{"compound": "CaFe3O(PO4)3", "space_group": "P21/m", "method": "r2SCAN+U", "second-order elastic constant C46 [GPa]": 1.7}
{"compound": "boron monoselenide", "space_group": "R3m", "method": "r2SCAN+rVV10", "second-order elastic constant C11 [GPa]": 266, "second-order elastic constant C12 [GPa]": 39.6, "second-order elastic constant C13 [GPa]": 6.6, "second-order elastic constant C33 [GPa]": 34.1, "second-order elastic constant C44 [GPa]": 9.4, "second-order elastic constant C14 [GPa]": 2.5}
{"compound": "ordered Ba0.25Sr0.25Ca0.5S", "space_group": "Imma", "method": "r2SCAN+rVV10", "second-order elastic constant C44 [GPa]": 27.8, "second-order elastic constant C55 [GPa]": 26.9, "second-order elastic constant C66 [GPa]": 51.7}
{"compound": "Ag2As2O7", "space_group": "C2/c", "method": "r2SCAN", "second-order elastic constant C44 [GPa]": 53.1, "second-order elastic constant C55 [GPa]": 24.8, "second-order elastic constant C66 [GPa]": 11.7, "second-order elastic constant C15 [GPa]": -10.3, "second-order elastic constant C25 [GPa]": -10.7, "second-order elastic constant C35 [GPa]": -28.0}
{"compound": "SrC2O4·H2O", "space_group": "P-1", "method": "r2SCAN", "second-order elastic constant C11 [GPa]": 96.9, "second-order elastic constant C12 [GPa]": 45.1, "second-order elastic constant C13 [GPa]": 28.4, "second-order elastic constant C22 [GPa]": 77.5, "second-order elastic constant C23 [GPa]": 13.3, "second-order elastic constant C33 [GPa]": 63.8}
{"compound": "LSO (lutetium oxyorthosilicate)", "method": "r2SCAN", "second-order elastic constant C44 [GPa]": 66.6, "second-order elastic constant C55 [GPa]": 86.2, "second-order elastic constant C66 [GPa]": 56.3, "second-order elastic constant C15 [GPa]": -14.5, "second-order elastic constant C25 [GPa]": -2.2, "second-order elastic constant C35 [GPa]": 23.7}
{"compound": "C10H14INO3", "space_group": "P-1", "method": "r2SCAN+rVV10", "second-order elastic constant C44 [GPa]": 7.9, "second-order elastic constant C55 [GPa]": 6.1, "second-order elastic constant C66 [GPa]": 8.6, "second-order elastic constant C14 [GPa]": -3.1, "second-order elastic constant C15 [GPa]": 3.2, "second-order elastic constant C16 [GPa]": -1.2}
{"compound": "Bi3HfNbO9", "space_group": "P21", "method": "r2SCAN", "second-order elastic constant C46 [GPa]": -1.7}
{"compound": "InWO2", "space_group": "C2/m", "method": "r2SCAN+U", "second-order elastic constant C44 [GPa]": 32.6, "second-order elastic constant C55 [GPa]": 34.6, "second-order elastic constant C66 [GPa]": 4.3, "second-order elastic constant C15 [GPa]": 12.9, "second-order elastic constant C25 [GPa]": -5.9, "second-order elastic constant C35 [GPa]": 3.5}
{"compound": "YIn3Se6", "space_group": "P21/m", "method": "r2SCAN+rVV10", "second-order elastic constant C11 [GPa]": 105, "second-order elastic constant C12 [GPa]": 49.7, "second-order elastic constant C13 [GPa]": 49.2, "second-order elastic constant C22 [GPa]": 111, "second-order elastic constant C23 [GPa]": 33.5, "second-order elastic constant C33 [GPa]": 86.1}
{"compound": "Ti2Cr2C3", "space_group": "C2/m", "method": "r2SCAN", "second-order elastic constant C44 [GPa]": 157, "second-order elastic constant C55 [GPa]": 94.0, "second-order elastic constant C66 [GPa]": 186, "second-order elastic constant C15 [GPa]": 42.1, "second-order elastic constant C25 [GPa]": -18.7, "second-order elastic constant C35 [GPa]": 0.3}
{"compound": "Er2Ni2In", "space_group": "P4/mbm", "method": "r2SCAN", "second-order elastic constant C11 [GPa]": 140, "second-order elastic constant C12 [GPa]": 73.5, "second-order elastic constant C13 [GPa]": 73.6, "second-order elastic constant C33 [GPa]": 124, "second-order elastic constant C44 [GPa]": 54.3, "second-order elastic constant C66 [GPa]": 48.2}